SBr4 (I-43m) by r2SCAN+rVV10 → volume of the conventional unit cell (40 atoms) 1176 Å³
orthorhombic TaNbN2 (Fmmm) by r2SCAN+SOC → volume of the conventional unit cell 609.0 Å³, number of atoms in the cell 48
rhombohedral Ag2LuScO4 (R-3m) by r2SCAN+rVV10 → volume of the conventional unit cell (hexagonal axes, Z = 3) 348.5 Å³, volume per atom 14.52 Å³
infinite-layer SrFeO2 by r2SCAN meta-GGA → volume of the conventional unit cell 54.96 Å³, number of formula units Z 1, volume per atom 13.74 Å³
monoclinic Ta3NbNi2Si4 (Cm) by DFT (PBEsol) → volume of the conventional unit cell 277.3 Å³, number of atoms in the cell 20
orthorhombic potassium chlorate(VII) (Fmm2) by DFT (PBE) → volume of the conventional unit cell (72 atoms) 1340 Å³
Ba2Fe4AsP3 (Amm2) by r2SCAN meta-GGA → volume of the conventional unit cell 397.6 Å³, number of formula units Z 2
trigonal SrOsIrSe6 (P312) by r2SCAN meta-GGA (remark: doubtful: it relaxed to a cell whose proportions differ from the given one's by over 8%) → volume of the conventional unit cell (9 atoms) 221.3 Å³
B2 NiGa by DFT (PBE) → volume of the conventional unit cell (Z = 1) 24.92 Å³
monoclinic digallium tritelluride (Cm) by r2SCAN meta-GGA → volume of the conventional unit cell (Z = 2) 322.9 Å³
monoclinic Sn4Te3Se (C2) by r2SCAN meta-GGA → volume of the conventional unit cell 511.5 Å³, number of formula units Z 2
cubic hafnium monophosphide (Fm-3m) by DFT (PBEsol) → volume of the conventional unit cell (8 atoms) 139.0 Å³
MoSi2-type Hf2Cu (I4/mmm) by r2SCAN-L → volume of the conventional unit cell (Z = 2) 112.1 Å³
tetragonal Rh4PdZn5 (P4/mmm) by r2SCAN meta-GGA → volume of the conventional unit cell (10 atoms) 134.0 Å³, volume per atom 13.40 Å³
tetragonal RbTeO3 (I4mm) by r2SCAN meta-GGA → volume of the conventional unit cell 339.2 Å³, number of formula units Z 4
orthorhombic Ti2Al2CN (Imm2) by DFT-LDA → volume of the conventional unit cell (12 atoms) 141.4 Å³
hexagonal Au5Ag (P-6m2) by EAM (force field) → volume of the conventional unit cell (6 atoms) 101.9 Å³, volume per atom 16.99 Å³
monoclinic Rb2NaUS4 (P2/m) by r2SCAN+rVV10 → volume of the conventional unit cell 218.7 Å³, number of formula units Z 1
W4Ga2C3 (P63/mmc) by r2SCAN meta-GGA → volume of the conventional unit cell (Z = 2) 223.0 Å³
monoclinic manganese(II) metasilicate (C2/c) by r2SCAN+U → volume of the conventional unit cell 464.4 Å³, number of formula units Z 8
tetragonal Ti3Ga2N2 (I4/mmm) by r2SCAN meta-GGA → volume of the conventional unit cell 173.3 Å³, number of formula units Z 2
rhombohedral Cd2SnGeO6 (R3) by SevenNet-l3i5 (machine-learned potential) → volume of the conventional unit cell (hexagonal axes, 30 atoms) 381.9 Å³
NbPd12Sn3 (P4/mmm) by r2SCAN meta-GGA → volume of the conventional unit cell 253.3 Å³, number of formula units Z 1
tetragonal CaLa2InO (P4/mmm) by HSE06 hybrid DFT → volume of the conventional unit cell (5 atoms) 126.7 Å³
hexagonal Mn3Ir (P6_3/mmc) by PET-OMAD-S (machine-learned potential) → volume of the conventional unit cell (Z = 2) 89.99 Å³
monoclinic MgCd2Zn2O5 (C2) by MACE-MPA-0 (machine-learned potential) → volume of the conventional unit cell (20 atoms) 281.0 Å³
trigonal Pb2(BO3)Br (P321) by r2SCAN meta-GGA → volume of the conventional unit cell 146.4 Å³, number of formula units Z 1, volume per atom 20.92 Å³
orthorhombic tungstic oxide (Pbcm) by HSE06 hybrid DFT → volume of the conventional unit cell (32 atoms) 443.8 Å³
orthorhombic HfGeAs2 (Pmm2) by r2SCAN+rVV10 → volume of the conventional unit cell (8 atoms) 153.8 Å³
orthorhombic SrCaIr4In4 (Cmmm) by rev-vdW-DF2 → volume of the conventional unit cell 443.2 Å³, number of atoms in the cell 20
cubic Cu6BSn2 (Fm-3m) by BLYP → volume of the conventional unit cell (Z = 4) 542.1 Å³
Ca2IrO4 (Cmce) by r2SCAN meta-GGA → volume of the conventional unit cell (Z = 4) 356.5 Å³